First-principles data

With DFT-r2SCAN, we obtain for monoclinic hafnium chromium silicide (Hf2CrSi2) (C2/m, #12) an absolute local spin moment on Cr including SOC of 2.33 μ_B.
With DFT-r2SCAN, we obtain for trigonal lead platinum neptunium oxide (PbPtNpO6) (P-31c, #163) an absolute local spin moment on Np including SOC of 0.98 μ_B.
Calculations on monoclinic rubidium strontium neptunium oxide (Rb3Sr2NpO6) (C2/m, #12) with DFT-r2SCAN yield an absolute local spin moment on Np including SOC of 1.71 μ_B and a total spin magnetization with SOC of 1.87 μB per formula unit.